* Sr2PtZn intermetallic (space group Amm2): r²SCAN plasma frequency 3.74 eV, rms Fermi velocity 5.50 ×10⁵ m/s, resistivity times mean free path 20.7 ×10⁻¹⁶ Ω m², lowest plasma frequency 2.96 eV, highest plasma frequency 4.47 eV, resistivity times mean free path along best axis 16.0 ×10⁻¹⁶ Ω m²